{"formula": "L12 Ni3Ge", "xc": "r2SCAN", "cell volume V (Z = 1) [Å³]": 44.15}